Calculated properties

Nb2TiHfC2N2 [P4/mmm, no. 123] by PBEsol -> density 8.95 g/cm³, energy above competing phases 56 meV/atom, states at Fermi level 0.37 per eV per atom
Ru [P63/mmc] by r2SCAN -> resistivity rise at 300 K 0.37 % per K, resistivity at 77 K 2.1 μΩ cm, resistivity of 8nm wire along best of three axes at 300 K 19 μΩ cm, current weighted mean free path at 300 K 3.9 nm, Drude lifetime at 300 K 4.6 fs, electronic thermal conductivity by Wiedemann Franz at 300 K 50 W/(m K)
amorphous magnesium silicon oxynitride (Si/(Mg+Si) = 0.47, N/(N+O) = 0.11) by a learned potential -> density 2.731 g/cm³, number density 81.894 atoms/nm³, mean coordination of the cations 4.426
SrGeSe2 [Pmc2_1, no. 26] by r2SCAN+rVV10 -> elastic constant (C11) 75.5 GPa, elastic constant (C12) 36.3 GPa, elastic constant (C13) 21.8 GPa, elastic constant (C22) 71.1 GPa, elastic constant (C23) 21.0 GPa, elastic constant (C33) 85.3 GPa
Mn5Cr3O16 [Cm] by r2SCAN+U -> effective density of valence states at 300 K 8.4e+19 per cm³, distance to the next valence band of its spin 0.33 eV, distance to the valence top of the other spin 1.08 eV
C22H18O8Zn [C2, no. 5] by r2SCAN+rVV10 -> bulk modulus 13 GPa
In5AlNi2Co4 [I4/mmm, no. 139] by r2SCAN -> lattice constant a 4.229 Å, lattice constant c 19.19 Å, density 9.233 g/cm³, mean distance to the nearest neighbour 2.627 Å
Ga2Ir2NiCoTi2 [P-4m2, no. 115] by r2SCAN (remark: metallic, and in good metals electrons carry most of the heat) -> bulk over shear modulus 3.28, longitudinal sound speed 5.13 km/s, transverse sound speed 2.39 km/s, mean sound speed 2.69 km/s, Debye temperature 336 K, minimum lattice thermal conductivity 0.97 W/(m K)
ScPt5Al2 [I4/mmm], on the lattice of YPt5Al2 by PET-OMat-S (machine-learned potential) (remark: without LO-TO splitting) -> top optical phonon 319 cm-1
ScZn2SbO6 [R3, no. 146] by r2SCANh -> volume 11.0 Å³/atom
PtY3Mg3Si2 [P31m, no. 157], Zn_{Si}, 1 out of 12 by HSE06 -> substitution energy 1.65 eV
ordered ZnSe0.5Te0.5 [P3m1, no. 156] by LDA -> volume 24.1 Å³/atom
C18Br6 [Fdd2, no. 43] by evGW@r2SCAN -> computed band gap 3.11 eV
Rh2MnSb [Fm-3m, no. 225], using the MnCo2Sb cell parameters by PBEsol (remark: without LO-TO splitting) -> top optical phonon 272 cm-1
TaTi2Si2C5 [P3m1] by PBEsol -> elastic constant C33 302.6 GPa, elastic constant C44 45.05 GPa, Poisson's ratio (Hill average) 0.333, longitudinal speed of sound in a polycrystal 7.279 km/s, transverse speed of sound in a polycrystal 3.642 km/s, elastic Debye temperature 530.3 K
TiSeS [P-3m1, no. 164] by r2SCAN+D4 -> energy of formation -1.42 eV/atom
Pd6Sc2B [Fm-3m, no. 225] by PET-MAD-S 1.6 (machine-learned potential) -> volume 15.1 Å³/atom
Y2Ni3 [Fdd2] by r2SCAN -> plasma frequency 1.90 eV, rms Fermi velocity 1.98 ×10⁵ m/s, resistivity times mean free path 29.3 ×10⁻¹⁶ Ω m², lowest plasma frequency 1.62 eV, highest plasma frequency 2.16 eV, resistivity times mean free path along best axis 24.7 ×10⁻¹⁶ Ω m²
anti-Th3P4-type Nd4Sb3 by r2SCAN+rVV10 -> bulk modulus 67 GPa
Ga2Al2N3As [P3m1, no. 156], [0001] axis strained uniaxially by -2.4% by PBEsol -> density of states within about 0.2 eV of the Fermi level 0.125 states/eV per atom, energy relative to the unstrained cell 5.453 meV/atom, uniaxial stress, positive in tension -4.881 GPa
La4CS3 [P2/c, no. 13] by r2SCAN -> mean Bader charge (La) 1.64 e, mean Bader charge (C) -2.11 e, mean Bader charge (S) -1.48 e
NbMoO4 [Pbcn] by r2SCAN+U -> shear modulus 88 GPa, Young's modulus 233 GPa
amorphous La2O3, Cr on La's site, mean over sites by HSE06 (remark: this method missed its lab check; a learned potential made the glass) -> vertical level above valence band (charge -1 to 0) 1.38 eV, vertical level below conduction band (charge -1 to 0) 3.38 eV
Pd6MgCa [P4/mmm, no. 123] by r2SCAN -> colour CIELAB (L*) 78, colour CIELAB (a*) 0.00, colour CIELAB (b*) 2, colour CIELAB (C*) 2